{"compound": "rhombohedral Ca3SiO5", "method": "DFT-HSE06", "theoretical smallest direct gap [eV]": 4.827}
{"compound": "Si4H8N2S2", "space_group": "C2/c", "method": "PBE0", "theoretical smallest direct gap [eV]": 5.478}
{"compound": "CdZn2SeTe2", "space_group": "P3m1", "method": "DFT-HSE06", "theoretical smallest direct gap [eV]": 1.043}
{"compound": "ZnBe4Se2Te3", "space_group": "I-4m2", "method": "DFT-r2SCAN", "theoretical smallest direct gap [eV]": 2.050}
{"compound": "Sc2Se2Te", "space_group": "Immm", "method": "r²SCAN+SOC", "theoretical smallest direct gap [eV]": 1.415}
{"compound": "Be2ZnCdS4", "space_group": "Pm", "system": "keeping the Be2ZnCdSe4 lattice", "method": "DFT-HSE06", "theoretical smallest direct gap [eV]": 3.079}
{"compound": "Fr2NaTl3Cl6", "space_group": "Amm2", "method": "DFT-PBEsol", "theoretical smallest direct gap [eV]": 2.865}
{"compound": "InGa2AlSb4", "space_group": "P-42m", "method": "CAM-B3LYP", "theoretical smallest direct gap [eV]": 2.856}